Computed values

DFT (r2SCAN) predicts that antiperovskite Sr3PbO has a unit cell volume of 137.9 Å³, a number of formula units Z of 1 and a volume per atom of 27.59 Å³.
DFT (r2SCAN) gives Nd5Sb3 (No. 193) a unit cell volume (16 atoms) of 492.2 Å³.